DFT results

According to r2SCAN+U, alluaudite-type NaMnFe$_2$(PO$_4$)$_3$ has a net moment of 0.00 μB per atom. According to DFT-r2SCAN, RuSi2 [Cmce] has a net moment of 0.00 μB per atom. At the DFT-r2SCAN level, the (110) surface of Co2Ge3O8 [C2/m] (14.7 Å film) shows a net moment of 0.46 μB per atom. At the DFT-HSE06 level, BaW$_2$O$_6$ [#63] shows a net moment of 0.10 μB per atom. According to DFT-r2SCAN, CsHf$_3$Sb$_5$ [#191] has a net moment of 0.00 μB per atom. According to DFT-PBEsol, Fe2CoNiGe8 [Immm] has a net moment of 0.10 μB per atom. According to r2SCAN+rVV10, RbMgPuCl$_6$ [#163] has a net moment of 0.56 μB per atom. At the DFT-r2SCAN level, EuAlF6 [Fm-3m] shows a net moment of 0.75 μB per atom. At the rev-vdW-DF2 level, CsBaLaTe7 [Cmcm] shows a net moment of 0.00 μB per atom. According to HSEsol, PbCdUO6 [Cmmm] has a net moment of 0.00 μB per atom. According to r2SCAN+rVV10, Al$_2$AmCl$_8$ [#13] has a net moment of 0.64 μB per atom. According to DFT-r2SCAN, EuPdH$_3$ [#221] has a net moment of 1.39 μB per atom.